| Compound | Space group | Method | Result |
|---|---|---|---|
| Cs₄Cd₂I₃Br₅ | P1, No. 1 | r2SCAN+rVV10 | volume of the unit cell (14 atoms) 604.1 Å³ |
| strontium oxide | P6₃/mmc, No. 194 | r2SCAN+rVV10 | volume of the unit cell 136.0 Å³; number of atoms in the cell 8 |
| Ga₂AlP₃ | I4̄m2, No. 119 | GFN1-xTB (tight binding) | volume of the unit cell 265.3 Å³; number of atoms in the cell 12 |
| ZnPb₄Se₄Te | I4mm, No. 107 | PET-OMAD-S (machine-learned potential) | volume of the unit cell 557.6 Å³; number of atoms in the cell 20 |
| molybdenum monoarsenide | P6̄m2, No. 187 | rMS-RPBEl | volume of the unit cell (2 atoms) 31.98 Å³; volume per atom 15.99 Å³ |
| Ca₂TiReO₆ | P2₁/c, No. 14 | DFT-HSE06 | volume of the unit cell 228.0 Å³; number of atoms in the cell 20 |
| Ru₃Pt | Pm3̄m, No. 221 | LAK | volume of the unit cell 57.98 Å³; number of formula units Z 1; volume per atom 14.50 Å³ |
| copper carbodiimide | P6₃/mmc, No. 194 | DFT-PBEsol | volume of the unit cell 79.25 Å³; number of formula units Z 2 |